First-principles data

Formula, Symmetry, System, Method, Remark, Result, lab value
D019 Ni3Zr, P6_3/mmc, -, r2SCAN, -, plasma frequency 2.44 eV; rms Fermi velocity 2.67 ×10⁵ m/s; resistivity times mean free path 30.8 ×10⁻¹⁶ Ω m²; lowest plasma frequency 2.15 eV; highest plasma frequency 2.92 eV; resistivity times mean free path along best axis 17.7 ×10⁻¹⁶ Ω m², -
CaO, P6_3mc, -, LDA, -, calculated band gap 3.24 eV, CaO (Fm-3m): band gap 7.03 eV
Mn3ScSi, P2_1/m, -, r2SCAN, -, magnetic moment 0.00 μB/atom, -
LaV(PO4)2, C2, -, r2SCAN+U, -, energy above hull 22 meV/atom; density 4.18 g/cm³, -
I2Na, C2/c, -, r2SCAN+rVV10, -, plasma frequency 4.42 eV; rms Fermi velocity 13.2 ×10⁵ m/s; resistivity times mean free path 33.3 ×10⁻¹⁶ Ω m²; lowest plasma frequency 0.35 eV; highest plasma frequency 7.17 eV; resistivity times mean free path along best axis 12.7 ×10⁻¹⁶ Ω m², -
CuHfS4Sc, Imma, conduction electrons, r2SCAN+SOC, "The undoped crystal's own electrons and holes change the coefficient by 10 μV/K or more up to 10¹⁸ per cm³ at 300 K, up to 10¹⁹ at 600 K and up to 10¹⁹ at 900 K, and the second set's often at heavier doping and lower temperature too. Those values hang on the gap, and on giving electrons and holes the same relaxation time. r2SCAN usually makes a gap too narrow. HSE06 gives these bands a gap of 0.89 eV", highest power factor over relaxation time (300 K) 2.1 ×10¹⁰ W/(m K² s); highest power factor over relaxation time (600 K) 11 ×10¹⁰ W/(m K² s); highest power factor over relaxation time (900 K) 26 ×10¹⁰ W/(m K² s), -
CoMgPtTi, F-43m, -, r2SCAN, -, interband ε2 (0.5 eV) 57; interband ε2 (0.75 eV) 19; interband ε2 (1 eV) 13; interband ε2 (1.25 eV) 18; interband ε2 (1.5 eV) 23; interband ε2 (2 eV) 27, -
NaScTe2, R-3m, -, PBEsol, -, volume 28.0 Å³/atom, -
AsBiCaMgSr, Cmc2_1, -, vdW-DF3-opt2, -, volume 29.8 Å³/atom, -
I6Mg2Sn, C2/m, -, r2SCAN+SOC, -, valence spin splitting 0.00 meV; valence spin splitting coefficient α 0.00 eV Å; conduction spin splitting 0.00 meV; conduction spin splitting coefficient α 0.00 eV Å, -
ordered Na0.5Li2.5Sn2, R3m, p-type transport, r2SCAN+SOC, "The undoped crystal's own electrons and holes change the coefficient by 10 μV/K or more up to 10²¹ per cm³ at 300 K, up to 10²¹ at 600 K and up to 10²¹ at 900 K, and the second set's often at heavier doping and lower temperature too. Those values, of which some even have their sign reversed, hang on the overlap, and on giving electrons and holes the same relaxation time. r2SCAN can close a real gap. HSE06 gives these bands no gap", Seebeck coefficient at 600 K (doping 1e+18 per cm³) -20 μV/K; Seebeck coefficient at 600 K (doping 1e+19 per cm³) -20 μV/K; Seebeck coefficient at 600 K (doping 1e+20 per cm³) -20 μV/K; Seebeck coefficient at 600 K (doping 1e+21 per cm³) -17 μV/K, -
amorphous Sb10Ge7Se83, -, -, r2SCAN+rVV10, a learned potential made the glass; this method failed its lab check; its conductivities tend to be low, Allen-Feldman thermal conductivity (600 K) 0.138 W/(m K), -
Pt5Ga3/6H-SiC(000-1) interface, -, -, r2SCAN, -, interface energy 0.81 J/m², -
Ru3Ta6W, P2_1/m, -, r2SCAN, -, resistivity times mean free path along worst axis 23.9 ×10⁻¹⁶ Ω m², -
Cs3NpS6Y2, C2/m, -, r2SCAN+rVV10, -, energy above hull 4 meV/atom; cohesive energy 4.96 eV/atom; density 4.76 g/cm³; formation energy with spin-orbit coupling -2.076 eV/atom, -
B2 AlRu, Pm-3m, -1.2% [001] uniaxial strain, TASK, -, "resistivity times mean free path, ρλ (in the basal plane) 5.563 10⁻¹⁶ Ω m²; resistivity times mean free path, ρλ (along c) 5.301 10⁻¹⁶ Ω m²", -